Computed values

HSE06 predicts that Co4CuIn5 [P4/mmm, tetragonal] (remark: another spin order may be lower) has a net magnetic moment of 5.32 μB per formula unit. r2SCAN+rVV10 predicts that BaCuCrTe3 [P21/m] (remark: other calculations of this phase find no net moment) has a total spin moment of 3.0 μB per formula unit. r2SCAN predicts that GeMnV [F-43m, cubic] has a net magnetic moment of 1.36 μB per formula unit. r2SCAN+rVV10 gives CdI2-type manganese diiodide a magnetic moment of 0.00 μB per formula unit. r2SCAN+rVV10 predicts that Zn31SnTe32 [P-43m] has a total magnetic moment per formula unit of 0.00 μB. LDA (VWN) predicts that FeGeOS [P4/nmm, tetragonal] (remark: another spin order may be lower) has a magnetic moment of 3.34 μB/formula unit. r2SCAN+U predicts that vanadium(III) oxyfluoride [Pca21, orthorhombic] has a magnetic moment of 2.00 μB/formula unit. r2SCAN gives As3FeNi12 [P4/mmm, tetragonal] a total spin moment per formula unit of 9.05 μB. r2SCAN+rVV10 predicts that K2Se4TiZn [C222, orthorhombic] has a net magnetic moment of 0.00 μB per formula unit. r2SCAN+D4 gives BrFHg [Pmmn, orthorhombic] a net magnetic moment of 0.00 μB per formula unit. r2SCAN predicts that AlRhSc [I4mm, tetragonal] has a net magnetic moment of 0.00 μB per formula unit. r2SCAN gives NiPt2Sc4 [R-3m, rhombohedral] a net magnetisation per formula unit of 0.00 Bohr magnetons. r2SCAN gives AlHf2Ni2Sb [R3m, rhombohedral] a total magnetic moment of 0.00 μB per formula unit. r2SCANh predicts that O48Pt8SeSr8Te7 [P312, trigonal] has a net moment per formula unit of 0.00 μB. r2SCAN gives ScMgH4 [P4/mmm] a net magnetic moment of 0.00 μB per formula unit. r2SCAN+rVV10 gives CsSe2U [P63/mmc, hexagonal] a total magnetic moment of 3.0 μB per formula unit.